{"compound": "Ho₂Ni₃Ir", "space_group": "R3̄m, rhombohedral", "method": "r2SCAN", "shear modulus G [GPa]": 55, "Young's modulus [GPa]": 147}
{"compound": "MgPt3", "space_group": "I4/mmm", "method": "r2SCAN", "average Bader volume of Mg [Å^3]": 4.9, "average Bader volume of Pt [Å^3]": 18.7}
{"compound": "Sr₂Mg₃In₄Al", "space_group": "P4̄m2, tetragonal", "method": "r2SCAN", "cell volume per atom [Å³ per atom]": 27}
{"compound": "Fd3̄m ScNi₂ (111) on P6₃/mmc K₃P (0001)", "method": "r2SCAN+rVV10", "remark": "this method failed a lab check: work of separation", "work of interfacial separation [J m⁻²]": 0.931}